Computed values

In2RhRu (space group P4/mmm) | r2SCAN | ε2^inter(0.5 eV): 30 | ε2^inter(0.75 eV): 19 | ε2^inter(1 eV): 18 | ε2^inter(1.25 eV): 17 | ε2^inter(1.5 eV): 19 | ε2^inter(2 eV): 15
CaPdGa (space group P-62m) | r2SCAN | ε2^inter(3 eV): 7.6 | ε2^inter(5 eV): 4.4
In2Rh2Zr (space group P-3m1) | r2SCAN | ε2^inter(0.5 eV): 42 | ε2^inter(0.75 eV): 29 | ε2^inter(1 eV): 19 | ε2^inter(1.25 eV): 18 | ε2^inter(1.5 eV): 16 | ε2^inter(2 eV): 15
Ni6Mg2B (space group Fm-3m) | r2SCAN | ε2^inter(0.5 eV): 41 | ε2^inter(0.75 eV): 63 | ε2^inter(1 eV): 78 | ε2^inter(1.25 eV): 46 | ε2^inter(1.5 eV): 26 | ε2^inter(2 eV): 17
Ir4MgLa2P3 (space group P-4m2) | r2SCAN | ε2^inter(3 eV): 16 | ε2^inter(5 eV): 9.1
In5Ir2La4 (space group P2/m) | r2SCAN | ε2^inter(0.5 eV): 87 | ε2^inter(0.75 eV): 54 | ε2^inter(1 eV): 37 | ε2^inter(1.25 eV): 28 | ε2^inter(1.5 eV): 23 | ε2^inter(2 eV): 17
AgAsSeS (space group Pm) | r2SCAN | ε2^inter(0.5 eV): 6.5 | ε2^inter(0.75 eV): 9.8 | ε2^inter(1 eV): 10 | ε2^inter(1.25 eV): 12 | ε2^inter(1.5 eV): 13 | ε2^inter(2 eV): 13
Ga5Cu6Ba3 (space group Immm) | r2SCAN | ε2^inter(3 eV): 10 | ε2^inter(5 eV): 5.5
Zn5Sc4Ba (space group P4/mmm) | r2SCAN | ε2^inter(0.5 eV): 45 | ε2^inter(0.75 eV): 24 | ε2^inter(1 eV): 17 | ε2^inter(1.25 eV): 17 | ε2^inter(1.5 eV): 20 | ε2^inter(2 eV): 16
Pt2Pd2Ni (space group R-3m) | r2SCAN | ε2^inter(0.5 eV): 95 | ε2^inter(0.75 eV): 75 | ε2^inter(1 eV): 52 | ε2^inter(1.25 eV): 38 | ε2^inter(1.5 eV): 29 | ε2^inter(2 eV): 20
Sn2Ni3Zr2 (space group R3m) | r2SCAN | ε2^inter(3 eV): 16 | ε2^inter(5 eV): 11
GaAg4Mg3 (space group I4/mmm) | r2SCAN | ε2^inter(3 eV): 8.1 | ε2^inter(5 eV): 2.1
AlZnY2 (space group Fm-3m) | r2SCAN | ε2^inter(3 eV): 17 | ε2^inter(5 eV): 4.2
TlPdDy (space group P-62m) | r2SCAN | ε2^inter(3 eV): 17 | ε2^inter(5 eV): 6.4
Zn6Rh5Ni (space group Immm) | r2SCAN | ε2^inter(3 eV): 11 | ε2^inter(5 eV): 5.1
ScFe4B (space group P6/mmm) | r2SCAN | ε2^inter(3 eV): 15 | ε2^inter(5 eV): 7.9